perovskite CaRhO3 | time-dependent r²SCAN | TDDFT principal electron energy-loss peak position: 37.1 eV